Computed values

crystal; space group; method; interband ε_2 averaged over 800–2500 nm
tetragonal SnPt9Hf2; P4/mmm; r²SCAN; 22
monoclinic NiMoSi; P21/m; r²SCAN; 38